Simulation summary

- monoclinic CuRuLa2 (P21/m): r2SCAN meta-GGA ωp 3.55 eV, root-mean-square Fermi velocity 4.58 ×10⁵ m/s, figure of merit ρ0λ 18.5 ×10⁻¹⁶ Ω m², lowest Drude plasma frequency 2.85 eV, maximum plasma energy ħω_p 4.01 eV, ρλ product along the best axis 14.5 ×10⁻¹⁶ Ω m²
- rhombohedral Sc8AsP3Te4 (R-3m): r2SCAN meta-GGA ωp 3.37 eV, root-mean-square Fermi velocity 4.62 ×10⁵ m/s, figure of merit ρ0λ 21.1 ×10⁻¹⁶ Ω m², lowest Drude plasma frequency 2.06 eV, maximum plasma energy ħω_p 3.86 eV, ρλ product along the best axis 16.2 ×10⁻¹⁶ Ω m²
- trigonal Ir2Fe (P-3m1): r2SCAN meta-GGA ωp 6.15 eV, root-mean-square Fermi velocity 4.11 ×10⁵ m/s, figure of merit ρ0λ 6.30 ×10⁻¹⁶ Ω m², lowest Drude plasma frequency 3.71 eV, maximum plasma energy ħω_p 7.06 eV, ρλ product along the best axis 5.07 ×10⁻¹⁶ Ω m²
- Ca2PtGaO6 (P21/c): r2SCAN meta-GGA ωp 1.70 eV, root-mean-square Fermi velocity 1.75 ×10⁵ m/s, figure of merit ρ0λ 31.7 ×10⁻¹⁶ Ω m², lowest Drude plasma frequency 1.67 eV, maximum plasma energy ħω_p 1.75 eV, ρλ product along the best axis 29.1 ×10⁻¹⁶ Ω m²
- monoclinic Re2ScO6 (P21/c): r2SCAN meta-GGA ωp 2.19 eV, root-mean-square Fermi velocity 2.47 ×10⁵ m/s, figure of merit ρ0λ 27.4 ×10⁻¹⁶ Ω m², lowest Drude plasma frequency 0.65 eV, maximum plasma energy ħω_p 2.66 eV, ρλ product along the best axis 18.0 ×10⁻¹⁶ Ω m²
- hexagonal Au3Ti2Zr3 (P63/mcm): r2SCAN meta-GGA ωp 2.10 eV, root-mean-square Fermi velocity 2.21 ×10⁵ m/s, figure of merit ρ0λ 27.7 ×10⁻¹⁶ Ω m², lowest Drude plasma frequency 1.46 eV, maximum plasma energy ħω_p 3.00 eV, ρλ product along the best axis 15.0 ×10⁻¹⁶ Ω m²
- Hf5NbSi4 (P4/m): r2SCAN meta-GGA ωp 3.74 eV, root-mean-square Fermi velocity 4.25 ×10⁵ m/s, figure of merit ρ0λ 15.4 ×10⁻¹⁶ Ω m², lowest Drude plasma frequency 3.68 eV, maximum plasma energy ħω_p 3.77 eV, ρλ product along the best axis 15.0 ×10⁻¹⁶ Ω m²
- tetragonal NbZr2Ge2 (P4/mbm): r2SCAN meta-GGA ωp 3.46 eV, root-mean-square Fermi velocity 4.79 ×10⁵ m/s, figure of merit ρ0λ 20.3 ×10⁻¹⁶ Ω m², lowest Drude plasma frequency 3.21 eV, maximum plasma energy ħω_p 3.57 eV, ρλ product along the best axis 19.3 ×10⁻¹⁶ Ω m²